Mg2NbNi3Sb3 (space group Cc) | HSE06 hybrid DFT | calculated energy gap 0.7 eV